Calculated properties

Formula	Theory	Remark	Result
a-Ti0.51Pb0.4Nb0.09O1.645	r2SCAN+rVV10	a learned potential made the glass	specific heat capacity in the harmonic approximation at 500 K 0.419 kJ/(kg K); specific heat capacity in the harmonic approximation at 600 K 0.431 kJ/(kg K)
a-Ge19S39Te42	r2SCAN+rVV10	a learned potential made the glass; the alloy has partly unmixed	specific heat capacity in the harmonic approximation at 500 K 0.303 kJ/(kg K); specific heat capacity in the harmonic approximation at 600 K 0.306 kJ/(kg K)
amorphous Si79Mg21 oxynitride with 16% N	r2SCAN+rVV10	a learned potential made the glass	specific heat capacity in the harmonic approximation at 100 K 0.249 kJ/(kg K); specific heat capacity in the harmonic approximation at 150 K 0.409 kJ/(kg K); specific heat capacity in the harmonic approximation at 200 K 0.545 kJ/(kg K); specific heat capacity in the harmonic approximation at 250 K 0.658 kJ/(kg K); specific heat capacity in the harmonic approximation at 300 K 0.753 kJ/(kg K); specific heat capacity in the harmonic approximation at 400 K 0.894 kJ/(kg K)
Cu67W33 metallic glass	DFT-r2SCAN	a learned potential made the glass; the alloy has partly unmixed; some cells are partly ordered	specific heat capacity in the harmonic approximation at 100 K 0.160 kJ/(kg K); specific heat capacity in the harmonic approximation at 150 K 0.198 kJ/(kg K); specific heat capacity in the harmonic approximation at 200 K 0.215 kJ/(kg K); specific heat capacity in the harmonic approximation at 250 K 0.224 kJ/(kg K); specific heat capacity in the harmonic approximation at 300 K 0.229 kJ/(kg K); specific heat capacity in the harmonic approximation at 400 K 0.234 kJ/(kg K)
a-Ge44Se30Si26	r2SCAN+rVV10	a learned potential made the glass	specific heat capacity in the harmonic approximation at 100 K 0.226 kJ/(kg K); specific heat capacity in the harmonic approximation at 150 K 0.288 kJ/(kg K); specific heat capacity in the harmonic approximation at 200 K 0.324 kJ/(kg K); specific heat capacity in the harmonic approximation at 250 K 0.346 kJ/(kg K); specific heat capacity in the harmonic approximation at 300 K 0.359 kJ/(kg K); specific heat capacity in the harmonic approximation at 400 K 0.374 kJ/(kg K)
a-As5S45Te50	r2SCAN+rVV10	a learned potential made the glass	specific heat capacity in the harmonic approximation at 500 K 0.297 kJ/(kg K); specific heat capacity in the harmonic approximation at 600 K 0.299 kJ/(kg K)
a-Ge23P7Sb31Se39	r2SCAN+rVV10	a learned potential made the glass	specific heat capacity in the harmonic approximation at 500 K 0.280 kJ/(kg K); specific heat capacity in the harmonic approximation at 600 K 0.282 kJ/(kg K)
a-Si0.54B0.31P0.15O1.92	r2SCAN+rVV10	a learned potential made the glass	specific heat capacity in the harmonic approximation at 500 K 1.02 kJ/(kg K); specific heat capacity in the harmonic approximation at 600 K 1.10 kJ/(kg K)
a-Zr0.36Si0.35Hf0.23Ti0.06O2	r2SCAN+rVV10	a learned potential made the glass	specific heat capacity in the harmonic approximation at 100 K 0.171 kJ/(kg K); specific heat capacity in the harmonic approximation at 150 K 0.263 kJ/(kg K); specific heat capacity in the harmonic approximation at 200 K 0.337 kJ/(kg K); specific heat capacity in the harmonic approximation at 250 K 0.395 kJ/(kg K); specific heat capacity in the harmonic approximation at 300 K 0.439 kJ/(kg K); specific heat capacity in the harmonic approximation at 400 K 0.501 kJ/(kg K)
Co0.6Fe0.3B0.1 metallic glass	DFT-r2SCAN	a learned potential made the glass	specific heat capacity in the harmonic approximation at 100 K 0.232 kJ/(kg K); specific heat capacity in the harmonic approximation at 150 K 0.321 kJ/(kg K); specific heat capacity in the harmonic approximation at 200 K 0.370 kJ/(kg K); specific heat capacity in the harmonic approximation at 250 K 0.399 kJ/(kg K); specific heat capacity in the harmonic approximation at 300 K 0.418 kJ/(kg K); specific heat capacity in the harmonic approximation at 400 K 0.438 kJ/(kg K)
amorphous Al53Hf47 oxide	r2SCAN+rVV10	a learned potential made the glass	specific heat capacity in the harmonic approximation at 100 K 0.136 kJ/(kg K); specific heat capacity in the harmonic approximation at 150 K 0.216 kJ/(kg K); specific heat capacity in the harmonic approximation at 200 K 0.284 kJ/(kg K); specific heat capacity in the harmonic approximation at 250 K 0.338 kJ/(kg K); specific heat capacity in the harmonic approximation at 300 K 0.379 kJ/(kg K); specific heat capacity in the harmonic approximation at 400 K 0.435 kJ/(kg K)
a-N0.54Si0.46 (2.994 g/cm3)	r2SCAN+rVV10	a learned potential made the glass	specific heat capacity in the harmonic approximation at 500 K 0.953 kJ/(kg K); specific heat capacity in the harmonic approximation at 600 K 1.02 kJ/(kg K)
amorphous Zr64Si36 oxide	r2SCAN+rVV10	a learned potential made the glass	specific heat capacity in the harmonic approximation at 500 K 0.636 kJ/(kg K); specific heat capacity in the harmonic approximation at 600 K 0.664 kJ/(kg K)
a-ZrOxNy (O:N = 50:50)	r2SCAN+rVV10	a learned potential made the glass	specific heat capacity in the harmonic approximation at 500 K 0.503 kJ/(kg K); specific heat capacity in the harmonic approximation at 600 K 0.520 kJ/(kg K)
amorphous Fe58Nb20Cr11Sc11	DFT-r2SCAN	a learned potential made the glass	specific heat capacity in the harmonic approximation at 500 K 0.396 kJ/(kg K); specific heat capacity in the harmonic approximation at 600 K 0.399 kJ/(kg K)
a-Zn0.5Ge0.25W0.2Al0.05O1.675	r2SCAN+rVV10	a learned potential made the glass	specific heat capacity in the harmonic approximation at 500 K 0.507 kJ/(kg K); specific heat capacity in the harmonic approximation at 600 K 0.526 kJ/(kg K)
Ni76P14Ta10 metallic glass	DFT-r2SCAN	a learned potential made the glass	specific heat capacity in the harmonic approximation at 500 K 0.359 kJ/(kg K); specific heat capacity in the harmonic approximation at 600 K 0.363 kJ/(kg K)
a-Ge17In12Te71	r2SCAN+rVV10	a learned potential made the glass	specific heat capacity in the harmonic approximation at 100 K 0.174 kJ/(kg K); specific heat capacity in the harmonic approximation at 150 K 0.194 kJ/(kg K); specific heat capacity in the harmonic approximation at 200 K 0.202 kJ/(kg K); specific heat capacity in the harmonic approximation at 250 K 0.206 kJ/(kg K); specific heat capacity in the harmonic approximation at 300 K 0.208 kJ/(kg K); specific heat capacity in the harmonic approximation at 400 K 0.211 kJ/(kg K)
an amorphous solid of 12.0% As, 33.0% Ge, 55.0% Se by atoms	r2SCAN+rVV10	a learned potential made the glass	specific heat capacity in the harmonic approximation at 500 K 0.320 kJ/(kg K); specific heat capacity in the harmonic approximation at 600 K 0.322 kJ/(kg K)
amorphous La57Ti43 oxide	r2SCAN+rVV10	a learned potential made the glass	specific heat capacity in the harmonic approximation at 100 K 0.189 kJ/(kg K); specific heat capacity in the harmonic approximation at 150 K 0.277 kJ/(kg K); specific heat capacity in the harmonic approximation at 200 K 0.341 kJ/(kg K); specific heat capacity in the harmonic approximation at 250 K 0.387 kJ/(kg K); specific heat capacity in the harmonic approximation at 300 K 0.419 kJ/(kg K); specific heat capacity in the harmonic approximation at 400 K 0.460 kJ/(kg K)
a-Ga0.38Sn0.33In0.29O1.67	r2SCAN+rVV10	a learned potential made the glass	specific heat capacity in the harmonic approximation at 100 K 0.170 kJ/(kg K); specific heat capacity in the harmonic approximation at 150 K 0.253 kJ/(kg K); specific heat capacity in the harmonic approximation at 200 K 0.317 kJ/(kg K); specific heat capacity in the harmonic approximation at 250 K 0.366 kJ/(kg K); specific heat capacity in the harmonic approximation at 300 K 0.401 kJ/(kg K); specific heat capacity in the harmonic approximation at 400 K 0.447 kJ/(kg K)
amorphous Zr39Hf35Ti17La9 oxide	r2SCAN+rVV10	a learned potential made the glass	specific heat capacity in the harmonic approximation at 500 K 0.439 kJ/(kg K); specific heat capacity in the harmonic approximation at 600 K 0.454 kJ/(kg K)
a-Hf0.5Ti0.33W0.17O2.17	r2SCAN+rVV10	a learned potential made the glass	specific heat capacity in the harmonic approximation at 100 K 0.140 kJ/(kg K); specific heat capacity in the harmonic approximation at 150 K 0.210 kJ/(kg K); specific heat capacity in the harmonic approximation at 200 K 0.266 kJ/(kg K); specific heat capacity in the harmonic approximation at 250 K 0.308 kJ/(kg K); specific heat capacity in the harmonic approximation at 300 K 0.340 kJ/(kg K); specific heat capacity in the harmonic approximation at 400 K 0.382 kJ/(kg K)
a-C59H20O10Si11 (2.711 g/cm3)	r2SCAN+rVV10	a learned potential made the glass; the glass is under strong stress	specific heat capacity in the harmonic approximation at 500 K 1.23 kJ/(kg K); specific heat capacity in the harmonic approximation at 600 K 1.39 kJ/(kg K)